Within HSE06, Pb2(C2O4)Br2 (C2/m) is found to have a calculated least direct gap of 3.94 eV, a calculated band gap with spin-orbit coupling of 3.61 eV and a calculated least direct gap with spin-orbit coupling of 3.65 eV.
Within r2SCAN, Cu5ZnSb (P4/mmm) is found to have a states at Fermi level with spin-orbit coupling of 0.34 per eV per atom.
Ba3Al2O6 (I4/mmm) was studied in r2SCAN, where its energy of formation equals -3.06 eV/atom. When Ba3Al2O6 (Pa-3) is measured, the formation enthalpy is -3508.3 kJ/mol (298 K).
Within r2SCAN, SrGa2Te2Se2 (023) (Cccm) (remark: may be polar) is found to have a surface energy of 0.35 J/m2.